With r²SCAN+DMFT at 600 K with a fixed double counting, paramagnetic, with an assumed rate for phonons, we obtain for Tm₂Fe₁₇C₃ in R-3m, No. 166 a resistivity at 600 K by DMFT of 102 μΩ cm and a paramagnet's Seebeck coefficient at 600 K by DMFT of -2 μV/K.
With r²SCAN+DMFT at 600 K with a fixed double counting, paramagnetic, with an assumed rate for phonons, we obtain for Heusler Co₂FeGa a resistivity at 600 K by DMFT of 201 μΩ cm and a paramagnet's Seebeck coefficient at 600 K by DMFT of -18 μV/K.